Formula, Symmetry, Method, DOS at EF [per eV per atom]
tetragonal MnAl3, "I4/mmm, #139", r2SCAN meta-GGA, 0.40